Simulation summary

AuGe2Li [P-6m2, hexagonal]; PBEsol; conventional cell volume (4 atoms) 125.2 Å³
In4NP3 [R3m]; r2SCAN+D3(BJ)-ATM; unit cell volume (hexagonal axes, Z = 3) 548.5 Å³
BaF8GdNa2 [I-4m2, tetragonal]; r2SCAN; conventional cell volume 366.0 Å³; number of atoms in the cell 24
CoFeNi6 [Fm-3m, cubic]; HISS; unit-cell volume 360.0 Å³; number of atoms in the cell 32; volume per atom 11.25 Å³